Simulation summary

crystal & symmetry & case & functional & V$_{zz}$(Fe) [10²¹ V/m²] & η$_Q$(Fe) \\
\hline
Cd2Zn5Fe2S10 & Pma2 & element: Fe & r²SCAN+rVV10 & -3.45 & 0.42 \\